{"formula": "hexagonal NaInB2N2", "sg": "No. 194", "xc": "r²SCAN", "conventional cell volume (Z = 4) [Å³]": 418.6}
{"formula": "monoclinic Au3AlSn", "sg": "No. 12", "xc": "r²SCAN", "conventional cell volume (Z = 4) [Å³]": 424.0}
{"formula": "orthorhombic CaMgTi4O8", "sg": "No. 38", "xc": "SOGGA11", "conventional cell volume (28 atoms) [Å³]": 292.8, "volume per atom [Å³]": 10.46}
{"formula": "BaTeS3", "sg": "Pna21", "xc": "r2SCAN+rVV10", "conventional cell volume (Z = 4) [Å³]": 570.2}
{"formula": "cubic BaCd3O4", "sg": "No. 221", "xc": "PBE", "conventional cell volume [Å³]": 128.6, "number of atoms in the cell": 8, "volume per atom [Å³]": 16.08}
{"formula": "orthorhombic SmFe2Ga8", "sg": "No. 55", "xc": "r²SCAN", "conventional cell volume [Å³]": 713.7, "number of atoms in the cell": 44}
{"formula": "trigonal germanium oxide", "sg": "No. 164", "xc": "rVV10", "conventional cell volume [Å³]": 33.90, "number of atoms in the cell": 3}
{"formula": "orthorhombic W3CP", "sg": "No. 63", "xc": "PBEsol", "conventional cell volume [Å³]": 254.2, "number of formula units Z": 4, "volume per atom [Å³]": 12.71}
{"formula": "monoclinic barium diselenide", "sg": "No. 15", "xc": "r2SCAN+rVV10", "conventional cell volume [Å³]": 395.6, "number of formula units Z": 4}
{"formula": "tetragonal BaCoAuP", "sg": "No. 129", "xc": "PBEsol", "conventional cell volume (Z = 2) [Å³]": 165.0}
{"formula": "tetragonal Sr2MoO4", "sg": "No. 139", "xc": "r2SCAN+U", "conventional cell volume (Z = 8) [Å³]": 803.6}
{"formula": "Y2TeSeH2", "sg": "P-6m2", "xc": "LDA", "conventional cell volume (6 atoms) [Å³]": 100.9}
{"formula": "hexagonal Mo4Co3", "sg": "No. 191", "xc": "r²SCAN", "conventional cell volume [Å³]": 94.15, "number of formula units Z": 1, "volume per atom [Å³]": 13.45}
{"formula": "tetragonal Sr2ZrHfO6", "sg": "No. 87", "xc": "SevenNet-l3i5 (machine-learned potential)", "conventional cell volume [Å³]": 283.1, "number of atoms in the cell": 20}
{"formula": "orthorhombic BaPbSn2O6", "sg": "No. 25", "xc": "PBE+D3(BJ)", "conventional cell volume [Å³]": 143.9, "number of atoms in the cell": 10, "volume per atom [Å³]": 14.39}
{"formula": "KNi2S2", "sg": "I4/mmm", "xc": "r²SCAN", "conventional cell volume [Å³]": 180.6, "number of formula units Z": 2, "volume per atom [Å³]": 18.06}
{"formula": "monoclinic Sn2GeSi5", "sg": "No. 6", "xc": "r²SCAN", "conventional cell volume [Å³]": 190.6, "number of formula units Z": 1}
{"formula": "trigonal Sr2NiF6", "sg": "No. 164", "xc": "HSE06", "conventional cell volume [Å³]": 115.4, "number of formula units Z": 1}
{"formula": "tetragonal InBiV2O8", "sg": "No. 82", "xc": "CHGNet 0.3.0+D3(BJ) (machine-learned potential)", "conventional cell volume (Z = 2) [Å³]": 290.0}
{"formula": "tetragonal KBeN", "sg": "No. 139", "xc": "r²SCAN", "conventional cell volume (Z = 8) [Å³]": 448.8, "volume per atom [Å³]": 18.70}
{"formula": "tetragonal AgHg2GaSe4", "sg": "No. 121", "xc": "r2SCAN+rVV10", "conventional cell volume [Å³]": 427.7, "number of formula units Z": 2}
{"formula": "cubic ScPt2Al", "sg": "No. 225", "xc": "r²SCAN", "conventional cell volume [Å³]": 256.2, "number of formula units Z": 4, "volume per atom [Å³]": 16.01}
{"formula": "rock-salt indium(III) nitride", "sg": "No. 225", "xc": "PBEsol", "conventional cell volume [Å³]": 102.4, "number of formula units Z": 4}
{"formula": "monoclinic FeCoSi2", "sg": "No. 4", "xc": "r²SCAN", "conventional cell volume (8 atoms) [Å³]": 85.44}